| crystal | symmetry | method | remark | result |
|---|---|---|---|---|
| AlGaSc₂O₆ | R3 | MACE-MPA-0 (machine-learned potential) | - | unit cell volume (hexagonal axes, 30 atoms) 319.1 Å³ |
| NbTaAs₂ | Pc | r2SCAN | - | unit cell volume (8 atoms) 139.9 Å³; volume per atom 17.48 Å³ |
| Ga₂Y | P6/mmm | PET-OMat-S (machine-learned potential) | - | unit cell volume 63.40 Å³; number of atoms in the cell 3 |
| VSiC₂ | P3m1 | PBEsol | - | unit cell volume 86.03 Å³; number of atoms in the cell 8 |
| GaBeSiP₃ | P2₁ | r2SCAN+rVV10 | - | unit cell volume 425.5 Å³; number of formula units Z 4 |
| AlNa₂H₅ | P4/mmm | r2SCAN | - | unit cell volume (8 atoms) 96.48 Å³ |
| ScPt2Pb | Fm-3m | rMS-RPBEl | - | unit cell volume 299.9 Å³; number of atoms in the cell 16 |
| BP | P6₃/mmc | SevenNet-l3i5 (machine-learned potential) | doubtful: it relaxed to a cell whose proportions differ from the given one's by over 8% | unit cell volume (4 atoms) 41.74 Å³ |
| BiNa₃O₃ | P-1 | PBE | - | unit cell volume 247.4 Å³; number of atoms in the cell 14; volume per atom 17.67 Å³ |
| In3GaSb4 | P-43m | PBE | - | unit cell volume 278.8 Å³; number of atoms in the cell 8 |
| In₃Au | P4/mmm | PBE | - | unit cell volume (4 atoms) 98.68 Å³ |
| Hf₃N₄ | Cmcm | r2SCAN | - | unit cell volume (Z = 4) 332.4 Å³ |
| InAu₂Hf | P4/mmm | SevenNet-l3i5 (machine-learned potential) | doubtful: it relaxed to a cell whose proportions differ from the given one's by over 8% | unit cell volume 79.75 Å³; number of formula units Z 1; volume per atom 19.94 Å³ |
| YCuTe2 | P3m1 | r2SCAN+rVV10 | - | unit cell volume (Z = 1) 111.3 Å³; volume per atom 27.82 Å³ |
| Ca3Cr2Si3O12 | Ia-3d | r2SCAN+rVV10 | - | unit cell volume 1715 Å³; number of formula units Z 8 |
| HgCuBiSe₃ | Pc | r2SCAN+rVV10 | - | unit cell volume 299.8 Å³; number of atoms in the cell 12 |
| ScSb₃SeTe₅ | Pm | PET-OMat-S+D3(BJ) (machine-learned potential) | - | unit cell volume 302.7 Å³; number of atoms in the cell 10 |
| In₃NbHf₄ | P4/mmm | r2SCAN | - | unit cell volume 170.1 Å³; number of formula units Z 1; volume per atom 21.26 Å³ |
| Nb₄TiHf₂N₇ | Imm2 | PET-MAD-S 1.6 (machine-learned potential) | - | unit cell volume 305.7 Å³; number of formula units Z 2 |
| CsKO | F-43m | MACE-MPA-0 (machine-learned potential) | - | unit cell volume 326.5 Å³; number of atoms in the cell 12 |
| Al₄C₃ | R-3m | PBE+D3(BJ) | - | unit cell volume (hexagonal axes) 216.7 Å³; number of atoms in the cell 21 |
| MgSO₄ | I-4 | PBEsol | - | unit cell volume 208.0 Å³; number of atoms in the cell 12 |
| ZrCs₂F₆ | P6₃mc | r2SCAN | - | unit cell volume 371.0 Å³; number of atoms in the cell 18 |
| filled skutterudite Ru₄BaSb₁₂ | - | r2SCAN | - | unit cell volume 824.8 Å³; number of formula units Z 2 |
| Al₄Mn₃Si₃ | Im-3m | r2SCAN | - | unit cell volume (Z = 4) 598.4 Å³ |
| Nb2Fe21C6 | Fm-3m | PBE | - | unit cell volume 1169 Å³; number of formula units Z 4 |
| Al₃MgBa | I-4m2 | PBEsol+D3(BJ) | - | unit cell volume (Z = 2) 235.6 Å³ |
| Pt₂LuO₄ | I4₁/a | r2SCAN | - | unit cell volume (Z = 4) 327.6 Å³ |
| GaIn₂BSb₂As₂ | Pmm2 | r2SCAN | - | unit cell volume (Z = 1) 206.9 Å³ |
| SnTaTi₂ | Cmcm | r2SCAN | - | unit cell volume (Z = 4) 286.2 Å³ |
| In3GaAs4 | P-43m | PBE | - | unit cell volume 224.9 Å³; number of formula units Z 1 |
| CrV₄ | I4/m | HSE06 | - | unit cell volume 126.4 Å³; number of atoms in the cell 10 |